Calculated properties

NbPo$_2$Rb$_3$Se$_2$ [Fmm2, No. 42]; r²SCAN+rVV10; main component V$_{zz}$ of the EFG tensor at Nb -2.15 ×10²¹ V/m²; EFG asymmetry parameter η at the Nb site 0.16; magnitude of the Nb quadrupole coupling constant 16.6 MHz; highest NQR transition frequency for Nb 2.77 MHz; main component V$_{zz}$ of the EFG tensor at Po -19.3 ×10²¹ V/m²; EFG asymmetry parameter η at the Po site 0.94
C$_2$F$_3$LiN$_4$Pr$_2$ [C2/c, No. 15]; DFT (r2SCAN); main component V$_{zz}$ of the EFG tensor at Li 0.23 ×10²¹ V/m²; EFG asymmetry parameter η at the Li site 0.54; magnitude of the Li quadrupole coupling constant 0.227 MHz; highest NQR transition frequency for Li 0.119 MHz; main component V$_{zz}$ of the EFG tensor at C -4.08 ×10²¹ V/m²; EFG asymmetry parameter η at the C site 0.13